Crystal; Symmetry; Functional; Result
BaSr2S3; No. 71; MS1; "conventional cell volume (Z = 2) 378.5 Å³; volume per atom 31.54 Å³"
IrAl2; P4/mmm; RPBE; "unit cell volume 52.67 Å³; number of formula units Z 1"
CdZnGe2As4; No. 82; DFT-r2SCAN; "cell volume 382.6 Å³; number of formula units Z 2"
Li2Ca2SbBi; No. 187; r²SCAN+D4; unit cell volume (Z = 1) 151.1 Å³